| crystal | space group | case | functional | result |
|---|---|---|---|---|
| cubic CrAl12 | #204 | constrained to the CrPd12 lattice | PBEsol+DMFT | γ_el 9.22 mJ/(mol K²) |
| cubic Sr3Ni4Ge4 | #217 | - | DFT (r2SCAN) | energy above hull (E_hull) 49 meV per atom; cohesive energy per atom 4.08 eV per atom; electronic density of states at the Fermi level N(E_F) 0.39 per eV per atom; γ_bare 10.0 mJ/(mol K²); crystal density 6.23 g/cc |
| half-Heusler magnesium silver antimonide (MgAgSb) | - | - | r2SCAN+rVV10 | C_V at 50 K 30.3 J/(mol K); C_V at 100 K 54.9 J/(mol K); C_V at 200 K 68.7 J/(mol K); C_V at 298 K 72.0 J/(mol K); C_V at 600 K 74.1 J/(mol K); C_V at 1000 K 74.7 J/(mol K) |
| orthorhombic Cs2CdBr4 (cesium tetrabromocadmate) | #62 | - | r2SCAN+rVV10 | C_V at 50 K 121.8 J/(mol K); C_V at 100 K 153.3 J/(mol K); C_V at 200 K 168.0 J/(mol K); C_V at 298 K 171.5 J/(mol K); C_V at 600 K 173.6 J/(mol K); C_V at 1000 K 174.3 J/(mol K) |
| (100) tetragonal Nb2Ir2In surface | #127 | 11.5 Å thick | PBEsol+DMFT | γ_el 11.880 mJ/(mol K²) |
| tetragonal Nb4MoIr5 | #123 | - | DFT (r2SCAN) | energy above hull (E_hull) 24 meV per atom; cohesive energy per atom 7.22 eV per atom; electronic density of states at the Fermi level N(E_F) 0.77 per eV per atom; γ_bare 18.1 mJ/(mol K²); crystal density 15.2 g/cc; formation enthalpy with spin-orbit coupling -0.526 eV per atom |
| Zr2MoC2 | P4/mbm | - | PBEsol+DMFT | γ_el 2.870 mJ/(mol K²) |
| trigonal CeGdGa2I2 | #156 | - | r2SCAN+rVV10 | energy above hull (E_hull) 1 meV per atom; cohesive energy per atom 4.14 eV per atom; electronic density of states at the Fermi level N(E_F) 0.07 per eV per atom; γ_bare 1.02 mJ/(mol K²); crystal density 6.32 g/cc |